{"formula": "FeCrTeO6", "sg": "#65", "xc": "DFT (r2SCAN)", "magnetic moment [μB/atom]": 0.0}
{"formula": "Sr2PtZn", "sg": "P21/m", "xc": "DFT (r2SCAN)", "elastic constant (C46) [GPa]": -0.2}
{"formula": "Ba2PdCuZn6", "sg": "#225", "xc": "DFT (r2SCAN)", "colour CIELAB (L*)": 80, "colour CIELAB (a*)": -2, "colour CIELAB (b*)": -2, "colour CIELAB (C*)": 3}
{"formula": "YNi2C2", "sg": "#70", "xc": "BEEF-vdW", "volume [Å³/atom]": 12}
{"formula": "Ti4Zn3Ga", "sg": "Pmmm", "xc": "DFT (r2SCAN)", "bulk modulus [GPa]": 117}
{"formula": "YScAu2Ge2", "sg": "P3m1", "case": "+1.6% biaxial strain in the (0001) plane", "xc": "PET-OMat-S (machine-learned potential)", "volume [Å³/atom]": 20}
{"formula": "AlPoBr", "sg": "#14", "xc": "r²SCAN+rVV10", "calculated band gap [eV]": 2.7}
{"formula": "NbW3O8", "sg": "#44", "xc": "r²SCAN+U", "largest atomic moment [μB]": 1.35, "magnetisation [T]": 0.00, "lead of parallel spins over the best other order [meV per magnetic atom]": -2}
{"formula": "C11H8BrN3O", "sg": "#2", "case": "pressure: 2 GPa", "xc": "HSE06+D3", "longest distance from Br to its first shell of neighbours [Å]": 1.877, "change in volume [%]": -11.67}
{"formula": "parkerite-type Pd3Bi2Se2", "xc": "r²SCAN + SOC", "remark": "The undoped crystal's own electrons and holes change the coefficient by 10 μV/K or more up to 10²¹ per cm³ at 300 K, up to 10²¹ at 600 K and up to 10²¹ at 900 K, and the second set's often at heavier doping and lower temperature too. Those values, of which some even have their sign reversed, hang on the overlap, and on giving electrons and holes the same relaxation time. r2SCAN can close a real gap. HSE06 gives these bands no gap", "undoped Seebeck coefficient (third, 300 K) [μV/K]": -3, "undoped Seebeck coefficient (third, 600 K) [μV/K]": -3, "undoped Seebeck coefficient (third, 900 K) [μV/K]": -3}
{"formula": "CuCoF6", "sg": "#12", "xc": "r²SCAN+U+rVV10", "magnetic moment [μB/atom]": 0.0}
{"formula": "V2O5", "sg": "#2", "case": "Y incorporated on the vanadium sublattice (Y_V) (5-fold site), site fraction 1/8", "observed": "undoped V2O5 (Pmmn): band gap = 2.17 eV", "xc": "hybrid DFT (HSE06)", "remark": "doubtful", "calculated widest gap near the Fermi level [eV]": 2.056}
{"formula": "TlPbMnCl6", "sg": "P1", "xc": "r²SCAN+U+rVV10", "electron mass (at 5° from b) [m_e]": 1.2, "electron mass (at 20° from a) [m_e]": 9.9, "electron mass (at 19° from the normal to the ab plane) [m_e]": 19}
{"formula": "La4Rh3", "sg": "#220", "case": "(110) surface", "xc": "r²SCAN+rVV10", "surface energy [J/m2]": 1.1}
{"formula": "I222 Ag2BaSnS4(001) on top of F-43m YPtSb(110)", "xc": "r²SCAN+rVV10", "work of separation [J/m²]": 1.36, "shortest distance across [Å]": 2.54, "interface dipole [eV]": 1.05}
{"formula": "Ra2YbBiO6", "sg": "#225", "xc": "DFT (r2SCAN)", "electron density of states mass [m_e]": 5.1, "effective density of conduction states at 300 K [per cm³]": 2.9e+20, "distance to the next conduction band of its spin [eV]": 1.27, "hole mass [m_e]": 3.6, "hole density of states mass [m_e]": 5.0, "effective density of valence states at 300 K [per cm³]": 2.8e+20}